First-principles data

Within SevenNet-0 (machine-learned potential), NiTiZr in I4mm is found to have an elastic constant C44 of 23.68 GPa, a Poisson's ratio (Hill average) of 0.413, a longitudinal speed of sound in a polycrystal of 4.660 km/s, a transverse speed of sound in a polycrystal of 1.793 km/s and an elastic Debye temperature of 236.3 K.

Within MACE-MPA-0 (machine-learned potential), MnPt5Zn4 in P4/mmm is found to have an elastic constant C44 of 83.33 GPa, a Poisson's ratio (Hill average) of 0.332, a longitudinal speed of sound in a polycrystal of 4.273 km/s, a transverse speed of sound in a polycrystal of 2.143 km/s and an elastic Debye temperature of 292.5 K.

Al2FeHf2Ir2Mn in P-4m2 was studied in PET-OMat-S (machine-learned potential), where its elastic constant C44 equals 89.06 GPa, its Poisson's ratio (Hill average) equals 0.295, its longitudinal speed of sound in a polycrystal equals 4.938 km/s, its transverse speed of sound in a polycrystal equals 2.664 km/s and its elastic Debye temperature equals 360.2 K.

HgS2SeZn2 in R3m was studied in DFT (PBEsol), where its elastic constant C44 equals 20.17 GPa, its Poisson's ratio (Hill average) equals 0.338, its longitudinal speed of sound in a polycrystal equals 4.023 km/s, its transverse speed of sound in a polycrystal equals 1.992 km/s and its elastic Debye temperature equals 237.3 K.

Within PET-OMAD-S (machine-learned potential), As3Ga4P in I-42m is found to have an elastic constant C44 of 50.47 GPa, a Poisson's ratio (Hill average) of 0.258, a Vickers hardness (empirical estimate) of 5.843 GPa, a longitudinal speed of sound in a polycrystal of 4.852 km/s, a transverse speed of sound in a polycrystal of 2.770 km/s and an elastic Debye temperature of 327.1 K.

Hg2Se3Te2Zn3 in R3m was studied in SevenNet-0 (machine-learned potential), where its elastic constant C44 equals 11.82 GPa, its Poisson's ratio (Hill average) equals 0.359, its longitudinal speed of sound in a polycrystal equals 3.109 km/s, its transverse speed of sound in a polycrystal equals 1.457 km/s and its elastic Debye temperature equals 159.5 K.

GeZn2 in Fm-3m was studied in HSE06 hybrid DFT, where its elastic constant C44 equals 33.25 GPa, its Poisson's ratio (Hill average) equals 0.329, its longitudinal speed of sound in a polycrystal equals 4.070 km/s, its transverse speed of sound in a polycrystal equals 2.055 km/s and its elastic Debye temperature equals 260.8 K.

Within PET-MAD-S 1.6 (machine-learned potential), AuBaSn in P6_3/mmc is found to have an elastic constant C44 of 23.53 GPa, a Poisson's ratio (Hill average) of 0.276, a longitudinal speed of sound in a polycrystal of 3.050 km/s, a transverse speed of sound in a polycrystal of 1.696 km/s and an elastic Debye temperature of 177.8 K.